[DFT-r2SCAN] SSbY (P4/nmm): R(450 nm) = 41 %, R(550 nm) = 38 %, R(633 nm) = 45 %, R(650 nm) = 48 %
[rev-vdW-DF2] yttrium zirconium antimonide (Y5ZrSb6) (C2/m): density of electronic states g(E) within roughly 0.4 eV on either side of the Fermi level = 0.289 states/eV per atom
[r²SCAN + SOC] strontium bismuth fluoride (Sr5Bi3F) (I4/mcm), electron transport (remark: The undoped crystal's own electrons and holes change the coefficient by 10 μV/K or more up to 10¹⁸ per cm³ at 300 K, up to 10¹⁹ at 600 K and up to 10²⁰ at 900 K, and the second set's often at heavier doping and lower temperature too. Those values, of which some even have their sign reversed, hang on the gap, and on giving electrons and holes the same relaxation time. r2SCAN usually makes a gap too narrow. HSE06 gives these bands a gap of 0.01 eV): maximum S²σ/τ at room temperature for abs(S) ≥ 100 μV/K = 0.89 ×10¹⁰ W/(m K² s)
[r²SCAN+rVV10] Ba3BiAs (Cmmm): mean net atomic charge of Ba from Bader analysis = 1.25 e, mean net atomic charge of Bi from Bader analysis = -1.84 e, mean net atomic charge of As from Bader analysis = -1.91 e